Computed values

* hexagonal CdSe (10-10)/cubic ScPdSb (100) junction: r2SCAN+rVV10 work of interfacial separation 0.982 J/m², shortest distance across the interface 2.63 Å, interface dipole 0.734 eV
* trigonal Ti3O (0001)/L12 TmIn3 (110) junction: r2SCAN+rVV10 work of interfacial separation 2.69 J/m², shortest distance across the interface 2.75 Å, work function difference (Ti3O minus TmIn3) 0.52 eV
* tetragonal MoSi2 (101)/wurtz-stannite AgCd2GaS4 (010) junction: r2SCAN+rVV10 (remark: this method failed a lab check: work of separation) work of interfacial separation 1.42 J/m²
* bixbyite Gd2O3 (110)/cubic Cs2GeF6 (110) junction: r2SCAN+rVV10 work of interfacial separation 0.493 J/m², shortest distance across the interface 2.43 Å, interface dipole 0.373 eV
* cubic Mg2Si (111)/cubic VFeSb (110) junction: r2SCAN+rVV10 work of interfacial separation 1.65 J/m², shortest distance across the interface 2.44 Å, interface dipole -0.95 eV
* 3C-Ag (111)/L12 Ni3Si (111) junction: r2SCAN+rVV10 work of interfacial separation 2.71 J/m², shortest distance across the interface 2.49 Å, work function difference (Ag minus Ni3Si) -0.596 eV
* P-3m1 MgO2H2(0001) on F-43m GaSb(111)A: r2SCAN+rVV10 work of interfacial separation 0.287 J/m², shortest distance across the interface 2.73 Å, interface dipole -0.478 eV
* tetragonal BaSrTi2O6 (100) [perovskite (110)]/cubic Rb2S (110) junction: r2SCAN+rVV10 work of interfacial separation 0.58 J/m², shortest distance across the interface 2.72 Å, interface dipole 1.93 eV
* rhombohedral RbLaO2 (10-14)/cubic CdTe (110) junction: r2SCAN+rVV10 work of interfacial separation 0.410 J/m², shortest distance across the interface 2.13 Å, interface dipole -1.64 eV
* hexagonal NbSi2 (0001)/hexagonal YGa2 (11-20) junction: r2SCAN+rVV10 work of interfacial separation 2.95 J/m², shortest distance across the interface 2.48 Å, work function difference (NbSi2 minus YGa2) -0.14 eV
* Cmcm YGe(001) on P-4m2 Si3Ge(210) [diamond structure (310)]: r2SCAN+rVV10 (remark: this method failed a lab check: work of separation) work of interfacial separation 1.91 J/m²
* Pnnm RuSb2(010) on P-3m1 BaMg2As2(10-11): r2SCAN+rVV10 work of interfacial separation 0.57 J/m², shortest distance across the interface 2.76 Å, interface dipole 1.66 eV
* Immm Sr2PdO3(001) on Pm-3m BaSnO3(110): r2SCAN+rVV10 work of interfacial separation 0.838 J/m², shortest distance across the interface 2.40 Å, interface dipole -1.72 eV
* Al3Sc (111) on a Ta2C (0001) substrate: r2SCAN+rVV10 work of separation (WoS) 3.93 J/m², adhesion work (no more than twice the surface energy of the metal) 3.00 J/m², Young's contact angle 0 °, interfacial distance 2.35 Å
* bct In (101)/hexagonal TiB2 (0001) junction, fit 3: r2SCAN+rVV10 work of interfacial separation 3.00 J/m², shortest distance across the interface 2.85 Å, work function difference (In minus TiB2) -0.927 eV
* cubic Sr3SnO (110)/Mn5Si3-type Ti5Si3 (10-10) junction: r2SCAN+rVV10 work of interfacial separation 1.51 J/m², shortest distance across the interface 3.02 Å, work function difference (Sr3SnO minus Ti5Si3) -1.81 eV
* tetragonal YSi2 (103)/orthorhombic Sn2S3 (001) junction: r2SCAN+rVV10 (remark: this method failed a lab check: work of separation) work of interfacial separation 0.70 J/m²
* rhombohedral KLaTe2 (10-14)/tetragonal SnO2 (100) junction, fit 2: r2SCAN+rVV10 work of interfacial separation 1.00 J/m², shortest distance across the interface 2.30 Å, interface dipole -1.58 eV
* cubic CsBr (110)/cubic InP (110) junction: r2SCAN+rVV10 work of interfacial separation 0.383 J/m², shortest distance across the interface 3.25 Å, interface dipole -1.67 eV
* tetragonal BaTiO3 (100)/t-HfO2 (001) junction: r2SCAN+rVV10 work of interfacial separation 1.51 J/m², shortest distance across the interface 1.94 Å
* rhombohedral GeSb2Te4 (0001)/trigonal Ho2O2Se (0001) junction: r2SCAN+rVV10 work of interfacial separation 0.34 J/m², shortest distance across the interface 3.21 Å, interface dipole -0.05 eV
* cubic ThN (100)/cubic ScSe (100) junction: r2SCAN+rVV10 work of interfacial separation 1.08 J/m², shortest distance across the interface 2.20 Å, work function difference (ThN minus ScSe) -0.52 eV
* tetragonal Ga2AsP (112) [zincblende (110)]/rhombohedral MoS2 (0001) junction: r2SCAN+rVV10 work of interfacial separation 0.26 J/m², shortest distance across the interface 3.36 Å, interface dipole -0.11 eV
* β-Ta2N (10-10)/tetragonal TiAl (001) junction: r2SCAN+rVV10 work of interfacial separation 4.73 J/m², shortest distance across the interface 2.03 Å, work function difference (Ta2N minus TiAl) -0.485 eV